r2SCAN meta-GGA run on GdAgTi2O6 (Pmc21), (100) face (remark: may be polar) finished: surface formation energy = 1.54 J/m^2
DFT (PBEsol) run on ScVFe2C (P4/mmm) (remark: without LO-TO splitting) finished: ω_max(Γ) = 721 cm⁻¹
r2SCAN meta-GGA run on AlAsO4 (aluminum arsenate) (Cmmm) finished: specific isochoric heat capacity cv at T = 298 K = 0.577 kJ/(kg K)
r2SCAN+U run on cubic perovskite TlCoF3 finished: TN = 110 K, molecular-field ordering temperature = 154 K, Curie-Weiss temperature θCW = -167 K, magnon bandwidth W = 26 meV, speed of the fastest magnons = 9.6 km/s; vs measured: Néel temperature 94 K